First-principles data

compound; space group; functional; result
HfMo5; Cmmm; DFT-HSE06; "volume of the conventional unit cell (Z = 2) 193.9 Å³; volume per atom 16.16 Å³"
Pd2Au; Cmcm; EAM (force field); "volume of the conventional unit cell 185.5 Å³; number of formula units Z 4"
Sr2Pt7In12; P-6; DFT-r2SCAN; "volume of the conventional unit cell (21 atoms) 455.5 Å³; volume per atom 21.69 Å³"
Sr3Pt4Ga7; C2/m; DFT-r2SCAN; volume of the conventional unit cell (28 atoms) 554.4 Å³
CsTlPdS2; Cm; HSEsol; volume of the conventional unit cell (10 atoms) 266.1 Å³
silver pertechnetate; I41/amd; DFT-r2SCAN; "volume of the conventional unit cell 369.4 Å³; number of formula units Z 4"
Ag3Fe2CoO6; C2/m; PBE+U; "volume of the conventional unit cell 294.2 Å³; number of atoms in the cell 24"
CrBO3; R-3c; DFT-r2SCAN; "volume of the conventional unit cell (hexagonal axes) 259.2 Å³; number of formula units Z 6; volume per atom 8.640 Å³"
ordered Hf1.5Ti0.5Pd; P4mm; mBEEF; "volume of the conventional unit cell (6 atoms) 108.2 Å³; volume per atom 18.03 Å³"
AgZn3InS5; P1; DFT-r2SCAN; "volume of the conventional unit cell 428.9 Å³; number of formula units Z 2"
NiCuAl3; P-3m1; DFT-PBEsol; volume of the conventional unit cell (Z = 2) 139.7 Å³
RbInP2S6; P312; DFT-HSE06; "volume of the conventional unit cell 285.7 Å³; number of atoms in the cell 10"